YCu₄P₂ in P4₂/mnm | r²SCAN | electric field gradient Vzz at P 3.85 ×10²¹ V/m² | EFG asymmetry parameter η at the P site 0.93
Rb₂MnP₂S₆ in P2₁/c | r2SCAN+rVV10 | electric field gradient Vzz at Rb 2.48 ×10²¹ V/m² | EFG asymmetry parameter η at the Rb site 0.90 | magnitude of the Rb quadrupole coupling constant 8.01 MHz | highest zero-field quadrupole resonance frequency of the Rb nuclei 4.52 MHz | electric field gradient Vzz at Mn -1.06 ×10²¹ V/m² | EFG asymmetry parameter η at the Mn site 0.74
Sc₂Bi in P4/nmm | r²SCAN | electric field gradient Vzz at Bi 1.14 ×10²¹ V/m² | EFG asymmetry parameter η at the Bi site 0.00 | magnitude of the Bi quadrupole coupling constant 11.6 MHz | highest zero-field quadrupole resonance frequency of the Bi nuclei 1.93 MHz
Rb2PbZn2Se4 in C2/m | r2SCAN+rVV10 | electric field gradient Vzz at Rb -1.53 ×10²¹ V/m² | EFG asymmetry parameter η at the Rb site 0.46 | magnitude of the Rb quadrupole coupling constant 4.93 MHz | highest zero-field quadrupole resonance frequency of the Rb nuclei 2.55 MHz | electric field gradient Vzz at Pb 28.6 ×10²¹ V/m² | EFG asymmetry parameter η at the Pb site 0.04
Y₂Ru₃Ir in R3̄m | r²SCAN | electric field gradient Vzz at Y -0.24 ×10²¹ V/m² | EFG asymmetry parameter η at the Y site 0.00 | electric field gradient Vzz at Ru -4.98 ×10²¹ V/m² | magnitude of the Ru quadrupole coupling constant 55.4 MHz | highest zero-field quadrupole resonance frequency of the Ru nuclei 16.6 MHz
Tl₂BaNb₂O₇ in C2/m | r2SCAN+rVV10 | electric field gradient Vzz at Nb -7.31 ×10²¹ V/m² | EFG asymmetry parameter η at the Nb site 0.24 | magnitude of the Nb quadrupole coupling constant 56.6 MHz | highest zero-field quadrupole resonance frequency of the Nb nuclei 9.38 MHz
La₃Pd₇Ga₂ in I4/mmm | r²SCAN | electric field gradient Vzz at Ga -3.45 ×10²¹ V/m² | EFG asymmetry parameter η at the Ga site 0.00 | magnitude of the Ga quadrupole coupling constant 14.2 MHz | highest zero-field quadrupole resonance frequency of the Ga nuclei 7.12 MHz
Sc₂InO in Cmcm | r²SCAN | electric field gradient Vzz at In 8.42 ×10²¹ V/m² | EFG asymmetry parameter η at the In site 0.78 | magnitude of the In quadrupole coupling constant 157 MHz | highest zero-field quadrupole resonance frequency of the In nuclei 24.9 MHz | electric field gradient Vzz at O -2.76 ×10²¹ V/m² | EFG asymmetry parameter η at the O site 0.25